Compound	Symmetry	Method	Result
NaLiMgGe	F-43m	r2SCAN+rVV10	unit cell volume (Z = 4) 293.0 Å³
RbZrAsS	R3m, No. 160	hybrid DFT (HSE06)	unit cell volume (hexagonal axes, 12 atoms) 311.5 Å³; volume per atom 25.96 Å³
LiLaSe2	R-3m	DFT (PBEsol)	cell volume V (hexagonal axes, 12 atoms) 298.8 Å³; volume per atom 24.90 Å³
Pd₄P	Cmmm, No. 65	DFT (r2SCAN)	cell volume V 150.3 Å³; number of formula units Z 2; volume per atom 15.03 Å³
Sc₄IrAu	P4/mmm, No. 123	hybrid DFT (HSE06)	conventional cell volume (6 atoms) 123.8 Å³
TaCo₂Ir	P4/mmm, No. 123	DFT (r2SCAN)	volume of the conventional unit cell 52.04 Å³; number of atoms in the cell 4
Zn₃Al₂CrO₈	C2/m, No. 12	r2SCAN+U	conventional cell volume 277.2 Å³; number of formula units Z 2
Hf₂SnS₄TeSe	Cm, No. 8	rVV10	unit cell volume (Z = 2) 468.2 Å³
BiCu₂SbS₄	P2₁/m, No. 11	r2SCAN+D4	unit-cell volume (16 atoms) 337.4 Å³
K₂AgSbI₆	Fm3̄m, No. 225	PET-OMat-S (machine-learned potential)	cell volume (40 atoms) 1746 Å³
Zr₂WHfSi₄	Pm, No. 6	PET-OMat-S (machine-learned potential)	cell volume V 132.7 Å³; number of formula units Z 1
Cu₄SnPbTe₆	Cm, No. 8	DFT (r2SCAN)	cell volume V 701.8 Å³; number of atoms in the cell 24